Calculated properties

TeSe₅ [C2]
functional: r2SCAN and r2SCAN+rVV10
remark: signs depend on the cell's orientation
Pockels tensor component r22 (electronic part): -8.86 pm/V
Pockels tensor component r61 (electronic part): 7.95 pm/V
Pockels tensor component r12 (electronic part): 7.79 pm/V
Pockels tensor component r63 (electronic part): 0.73 pm/V
Pockels tensor component r32 (electronic part): -0.13 pm/V
Pockels tensor component r43 (electronic part): -0.20 pm/V

lithium indium diphosphate (LiInP₂O₇) [P2₁]
functional: DFT (r2SCAN)
remark: signs depend on the cell's orientation
Pockels tensor component r43 (electronic part): -0.02 pm/V
Pockels tensor component r63 (electronic part): -0.10 pm/V
Pockels tensor component r22 (electronic part): 0.13 pm/V
Pockels tensor component r61 (electronic part): -0.02 pm/V
Pockels tensor component r32 (electronic part): -0.02 pm/V
Pockels tensor component r12 (electronic part): -0.02 pm/V

barium trisulfide (BaS₃) [P2₁2₁2]
functional: r2SCAN and r2SCAN+rVV10
remark: signs depend on the cell's orientation
Pockels tensor component r41 (electronic part): -0.25 pm/V
Pockels tensor component r63 (electronic part): -0.39 pm/V
Pockels tensor component r52 (electronic part): -0.38 pm/V

Ga₄GeS₇ [Pc]
functional: DFT (r2SCAN)
remark: signs depend on the cell's orientation
Pockels tensor component r33 (electronic part): -0.87 pm/V
Pockels tensor component r51 (electronic part): 0.68 pm/V
Pockels tensor component r42 (electronic part): 0.57 pm/V
Pockels tensor component r13 (electronic part): 0.70 pm/V
Pockels tensor component r31 (electronic part): -0.06 pm/V
Pockels tensor component r23 (electronic part): 0.64 pm/V

AsS₂ [C2]
functional: r2SCAN and r2SCAN+rVV10
remark: signs depend on the cell's orientation
Pockels tensor component r22 (electronic part): 5.62 pm/V
Pockels tensor component r12 (electronic part): -0.96 pm/V
Pockels tensor component r43 (electronic part): 0.32 pm/V
Pockels tensor component r61 (electronic part): -1.17 pm/V
Pockels tensor component r41 (electronic part): 0.45 pm/V
Pockels tensor component r52 (electronic part): 0.37 pm/V

LaPdSbO₆ [P312]
functional: DFT (r2SCAN)
remark: signs depend on the cell's orientation
Pockels tensor component r22 (electronic part): -1.56 pm/V
Pockels tensor component r41 (electronic part): 0.00 pm/V

sinoite (disilicon dinitride oxide)
functional: DFT (r2SCAN)
remark: signs depend on the cell's orientation
Pockels tensor component r23 (electronic part): -0.35 pm/V
Pockels tensor component r42 (electronic part): -0.34 pm/V
Pockels tensor component r51 (electronic part): -0.20 pm/V
Pockels tensor component r13 (electronic part): -0.23 pm/V